scheelite-type strontium tungstate (temperature: 300) was studied in Boltzmann equation in the hybrid HSE06, where its average lattice thermal conductivity at 300 K from the Boltzmann transport equation (HSE06) equals 2.57 W/mK, its smallest eigenvalue of κ_lat (HSE06, phonon BTE, T = 300 K) equals 2.51 W/mK, its κ_ph anisotropy ratio (max/min, 300 K, HSE06-BTE) equals 1.03, its HSE06-BTE average phonon linewidth normalized by frequency at 300 K equals 2.43 % and its relative weight of the Wigner coherence term in κ_lat at 300 K (BTE with the HSE06 hybrid functional) equals 9.68 %. When SrWO4 (I41/a) is measured, the thermal conductivity is 3 W/(m K) (single crystal, 298 K).

Within Boltzmann equation in the hybrid HSE06, LiSrSbS3 [P21/c] (temperature: 300) is found to have an average lattice thermal conductivity at 300 K from the Boltzmann transport equation (HSE06) of 1.22 W/mK, a smallest eigenvalue of κ_lat (HSE06, phonon BTE, T = 300 K) of 1.08 W/mK, a κ_ph anisotropy ratio (max/min, 300 K, HSE06-BTE) of 1.30, a HSE06-BTE average phonon linewidth normalized by frequency at 300 K of 4.24 % and a relative weight of the Wigner coherence term in κ_lat at 300 K (BTE with the HSE06 hybrid functional) of 16.34 %.